At the r2SCAN+rVV10 level, Ag2BaGeS4(001) (I-42m) with a LiZn(100) (Fd-3m) overlayer shows a shortest distance across of 2.39 Å and an interface dipole of -0.68 eV. According to r2SCAN+rVV10, GeSb2Te4(0001) (R-3m) with a LaCu2(0001) (P6/mmm) overlayer has a shortest distance across of 3.31 Å. At the r2SCAN+rVV10 level, In2Si2O7(010) (C2/m) with a WSi2(001) (I4/mmm) overlayer shows a shortest distance across of 1.72 Å and an interface dipole of 1.20 eV. According to r2SCAN+rVV10, Imm2 Cu2SnTe3(121) on R-3c CaCO3(10-11) has a shortest distance across of 2.14 Å and an interface dipole of 1.58 eV. According to r2SCAN+rVV10, Fm-3m HfN(100) on I-42d CuInTe2(001) has a shortest distance across of 2.86 Å and an interface dipole of -3.25 eV. At the r2SCAN+rVV10 level, GaAs(110) (F-43m) with a Nb3Si2(110) (P4/mbm) overlayer shows a shortest distance across of 2.34 Å and an interface dipole of 0.01 eV. At the r2SCAN+rVV10 level, P63/mmc Re(0001) on Pnma ScAlO3(100) shows a shortest distance across of 2.09 Å and an interface dipole of 1.52 eV. According to r2SCAN+rVV10, Ba2ZnN2(110) (I4/mmm) with an Au(110) (Fm-3m) overlayer, coincidence cell 2 has a shortest distance across of 2.13 Å and an interface dipole of 2.47 eV.